Calculated properties

Calculations on Cr2O3 (Ia-3) with r2SCAN+U yield a volume of the conventional unit cell of 802.4 Å³, a number of formula units Z of 16 and a volume per atom of 10.03 Å³.